Simulation summary

SCAN run on FeZrBa2O6 in Fm-3m, cubic (remark: other calculations of this phase find no net moment) finished: magnetic moment = 2.0 μB/formula unit
r2SCAN+U+rVV10 run on MoLiRb2Cl6 in P-6m2, hexagonal finished: magnetic moment = 0.00 μB/formula unit
r2SCAN+rVV10 run on Pd5Te7 in C2/m, monoclinic finished: magnetic moment = 0.00 μB/formula unit
r2SCAN+rVV10 run on RuAsP in P21/c, monoclinic finished: magnetic moment = 0.00 μB/formula unit
r2SCAN+rVV10 run on BeCO3 in P21, monoclinic finished: magnetic moment = 0.00 μB/formula unit
r²SCAN run on Mo4V2N7 in P63/mcm, hexagonal finished: magnetic moment = 0.00 μB/formula unit
r²SCAN run on Na3SbO4 in P2/c, monoclinic finished: magnetic moment = 0.00 μB/formula unit
r2SCAN+U run on Cu2MoO4 in I-42d finished: magnetic moment = 0.00 μB/formula unit
r2SCAN+rVV10 run on WZrTe4 in P312, trigonal finished: magnetic moment = 0.00 μB/formula unit
GGA-PBEsol run on FeMnWReTa4 in Pmm2, orthorhombic finished: magnetic moment = 0.30 μB/formula unit
r2SCAN+rVV10 run on Cs4KBr5 in Amm2 finished: magnetic moment = 0.00 μB/formula unit
r²SCAN run on Ca4Cs3F12 in Im-3m, cubic finished: magnetic moment = 1.00 μB/formula unit
LDA run on Heusler MnPd2Al in Fm-3m finished: magnetic moment = 3.92 μB/formula unit
r2SCAN+rVV10 run on TbOCl in R-3m, rhombohedral (remark: 4f moments left out) finished: magnetic moment = 0.00 μB/formula unit
r2SCAN+U run on Tc2NiMgO6 in R32, rhombohedral finished: magnetic moment = 0.00 μB/formula unit
LDA run on RuSr3O6 in C2/m, monoclinic (remark: doubtful: the smearing may have much effect on the result; another spin order may be lower) finished: magnetic moment = 1.73 μB/formula unit
r²SCAN run on Cr8O21 in P1 finished: magnetic moment = 0.00 μB/formula unit
r²SCAN run on VNaCl3 in P63/mmc, hexagonal (remark: not the ground state) finished: magnetic moment = 3.0 μB/formula unit
r2SCAN+rVV10 run on BeThP2 in I-42d, tetragonal finished: magnetic moment = 0.00 μB/formula unit
r²SCAN run on Zn2Cu3Ba in P6/mmm, hexagonal finished: magnetic moment = 0.00 μB/formula unit
r²SCAN run on Ge2WSe7 in P2, monoclinic finished: magnetic moment = 0.00 μB/formula unit
LDA run on ZrMoN in P4/nmm finished: magnetic moment = 0.00 μB/formula unit
r²SCAN run on Cu2SiSeS2 in Cmc21, orthorhombic finished: magnetic moment = 0.00 μB/formula unit
GGA-PBEsol run on half-Heusler BiNiEr in F-43m, cubic (remark: other calculations of this phase find no net moment) finished: magnetic moment = 2.81 μB/formula unit
r2SCAN+rVV10 run on AgZn2GaTe4 in Pmn21 finished: magnetic moment = 0.00 μB/formula unit
r²SCAN run on ZrHf24Si7O64 in P-42m, tetragonal finished: magnetic moment = 0.00 μB/formula unit
r²SCAN run on AlRh2Ge2 in P-3m1, trigonal finished: magnetic moment = 0.00 μB/formula unit
r²SCAN run on ZnMg3Ca2N4 in P-3m1, trigonal finished: magnetic moment = 0.00 μB/formula unit
r²SCAN run on B2 BaS finished: magnetic moment = 0.00 μB/formula unit
GGA-PBEsol run on Ru4TiBa6CsO18 in P-3m1, trigonal (remark: the magnetic order is undecided) finished: magnetic moment = 0.00 μB/formula unit
r2SCAN+rVV10 run on Ca2BaCl6 in P-31m, trigonal finished: magnetic moment = 0.00 μB/formula unit
r²SCAN run on CrRhAs in P-62m (remark: not the ground state) finished: magnetic moment = 3.90 μB/formula unit